Computed values

r2SCAN+rVV10 gives V_{Sb}× in GeSb₄S₇ (P2₁/m) (site 2e at 0.56 0.25 0.61, Sb-rich) (remark: ends as S on Sb's site beside a vacancy of S) a formation energy before relaxation of 3.60 eV and a change in net magnetic moment of 1 μB.

r2SCAN meta-GGA gives a neutral In vacancy in LaAuIn (P-62m) (In-rich) a formation energy before relaxation of 1.95 eV.